Computed values

crystal  symmetry  method  result
Sc3Ta2S10  C2/m  r²SCAN+D4  volume of the conventional unit cell (Z = 2) 638.1 Å³
orthorhombic Sm2S3 (samarium(III) sulfide)  Pnma, No. 62  MACE-MPA-0 (machine-learned potential)  volume of the conventional unit cell (20 atoms) 461.1 Å³
triclinic SeTe2  P1, No. 1  vdW-DF-cx  volume of the unit cell 90.19 Å³; number of atoms in the cell 3
monoclinic AlGa2La3Si3Sr3  C2, No. 5  HSE06  volume of the unit cell (Z = 2) 679.2 Å³
tetragonal AlBHfTi2  P4/mmm, No. 123  PET-OMat-S (machine-learned potential)  unit cell volume (Z = 1) 83.34 Å³; volume per atom 16.67 Å³
rocksalt potassium bromide  -  r2SCAN  unit-cell volume 288.6 Å³; number of atoms in the cell 8
trigonal Au3NaSe2  P-3m1, No. 164  r2SCAN  cell volume 161.0 Å³; number of formula units Z 1
trigonal AlAsInP  P3m1, No. 156  PBEsol  volume of the conventional unit cell 96.08 Å³; number of formula units Z 1
monoclinic Co4GeNb5  C2/m, No. 12  r2SCAN  cell volume 582.0 Å³; number of atoms in the cell 40
triclinic Ag2As2CdHgS6  P1, No. 1  PBEsol  unit cell volume 257.5 Å³; number of formula units Z 1; volume per atom 21.46 Å³
monoclinic Ba2CaO6U  P21/c, No. 14  r2SCAN  unit cell volume 327.6 Å³; number of formula units Z 2
hexagonal CrRh3  P63/mmc, No. 194  PET-OMat-S (machine-learned potential)  cell volume V 107.4 Å³; number of formula units Z 2; volume per atom 13.43 Å³